First-principles data

r²SCAN+rVV10 with HSE06 band edges gives an O_As center in AlCdAsSe in R3m a (1-/1+) CTL above the VBM of 1.07 eV and a (1-/1+) CTL below the CBM of 0.94 eV. DD-RSH-CAM gives a Hᵢ center in Pr₃Rb₃P₄S₁₆ in P1̄ (remark: 4f levels left out) a (1-/1+) CTL above the VBM of 2.58 eV and a (1-/1+) CTL below the CBM of 1.57 eV. r²SCAN with HSE06 band edges predicts that Au vacancy in Ba4AgAuO6 in Cmcm has a (2-/1-) CTL above the VBM of 1.50 eV, a (2-/1-) CTL below the CBM of 1.56 eV, a (3-/2-) CTL above the VBM of 1.64 eV and a (3-/2-) CTL below the CBM of 1.43 eV. HSE06 predicts that a V_Br center in C₆H₇BrO₃ in P2₁2₁2₁ has a (0/1+) CTL above the VBM of 0.78 eV, a (0/1+) CTL below the CBM of 4.59 eV, a (1-/0) CTL above the VBM of 4.05 eV and a (1-/0) CTL below the CBM of 1.32 eV. PBE0 gives N_O–N_O in tetragonal rutile SnO₂ a (2+/3+) CTL above the VBM of 1.99 eV, a (0/2+) CTL above the VBM of 2.34 eV, a (1-/0) CTL above the VBM of 2.79 eV and a (2-/1-) CTL above the VBM of 3.20 eV. DD-RSH-CAM gives Si on Al's site in AgAlO2 in Pna21 a (0/1+) CTL above the VBM of 3.82 eV and a (0/1+) CTL below the CBM of 0.07 eV. HSE06 gives a V_O center in SnTiO₄ in Cmmm (4j, frac. coords. 0 0.19 0.5) (remark: further charges may be stable; By its imaginary polar vibration the perfect crystal would distort at 0 K, and these numbers are for the undistorted form) a (0/2+) CTL above the VBM of 2.82 eV and a (0/2+) CTL below the CBM of 0.59 eV. HSE06 predicts that a N_O center in CdI2-type NiO₂ has a (1-/0) CTL above the VBM of 1.58 eV and a (1-/0) CTL below the CBM of 0.90 eV. PBE0 predicts that a Lu_Hf center in polar orthorhombic HfO₂ in Pca2₁ has a (1-/0) CTL above the VBM of 0.95 eV. HSE06 gives a Be_C center in cubic diamond (C) a (0/1+) CTL above the VBM of 0.09 eV, a (0/1+) CTL below the CBM of 5.21 eV, a (1-/0) CTL above the VBM of 1.07 eV, a (1-/0) CTL below the CBM of 4.23 eV, a (2-/1-) CTL above the VBM of 2.24 eV and a (2-/1-) CTL below the CBM of 3.07 eV. r²SCAN with HSE06 band edges predicts that a Sb_Sn center in wurtzite-stannite SnZnCu₂S₄ has a (0/1+) CTL above the VBM of 0.53 eV, a (0/1+) CTL below the CBM of 0.70 eV, a (1-/0) CTL above the VBM of 0.68 eV and a (1-/0) CTL below the CBM of 0.55 eV. r²SCAN+rVV10 with HSE06 band edges gives a Ca_La center in Bi₃Mg₃La in R3̄ a (1-/0) CTL above the VBM of 0.01 eV and a (1-/0) CTL below the CBM of 1.03 eV. DD-RSH-CAM gives a Zrᵢ center in ZrCa₂O₄ in Pbam (remark: further charges may be stable) a (1+/2+) CTL above the VBM of 5.58 eV and a (1+/2+) CTL below the CBM of 1.37 eV. r²SCAN with HSE06 band edges gives a V_Mg center in ordered Mg₀.₅Cd₀.₂₅Zn₀.₂₅S in I4̄2m a (3+/4+) CTL above the VBM of 0.01 eV, a (3+/4+) CTL below the CBM of 3.45 eV, a (2+/3+) CTL above the VBM of 0.07 eV, a (2+/3+) CTL below the CBM of 3.39 eV, a (0/2+) CTL above the VBM of 0.95 eV and a (0/2+) CTL below the CBM of 2.51 eV. HSE06 predicts that an Agᵢ center in a-Nb₂₈.₅₇O₇₁.₄₃ (site average) (remark: this method failed its lab check; a learned potential made the glass) has a (2+/3+) CTL above the VBM of 1.83 eV, a (2+/3+) CTL below the CBM of 2.48 eV, a (1+/2+) CTL above the VBM of 1.11 eV, a (1+/2+) CTL below the CBM of 3.21 eV, a (1+/3+) CTL above the VBM of 1.47 eV and a (1+/3+) CTL below the CBM of 2.84 eV. r2SCAN gives a Sn substitutional on In in amorphous In–Ga–Zn–O (14.3 at.% In, 14.3 at.% Ga, 14.3 at.% Zn and 57.1 at.% O) (mean of the individual site values) (remark: the same calculation in HSE06 failed its lab check; a learned potential made the glass; only 2 of 6 sites gave a value) a (0/1+) CTL above the VBM of 2.53 eV and a (1-/0) CTL above the VBM of 1.58 eV.